First-principles data

| crystal | symmetry | functional | largest shear thickness coupling k2 [%] | largest clamped film e31f [C/m²] | largest harvesting figure [GPa] |
|---|---|---|---|---|---|
| scandium indium aluminum oxide (ScIn$_{2}$AlO$_{6}$) | R3 | DFT (r2SCAN) | 2.2 | 0.29 | 0.63 |
| gehlenite (Ca$_{2}$Al$_{2}$SiO$_{7}$) | - | DFT (r2SCAN) | 3.6 | 0.44 | 2.4 |
| Ge2SeS | Pmc21 | r2SCAN+rVV10 and r2SCAN | 1.8 | 0.20 | 0.2 |
| SbO$_{2}$F | Cc | DFT (r2SCAN) | 3.7 | 0.75 | 4.6 |
| hafnium tin oxide (Hf$_{3}$SnO$_{8}$) | P2 | DFT (r2SCAN) | 0.9 | 0.50 | 1.4 |
| KPrP$_{4}$O$_{12}$ | P2$_{1}$ | DFT (r2SCAN) | 1.3 | 0.22 | 0.81 |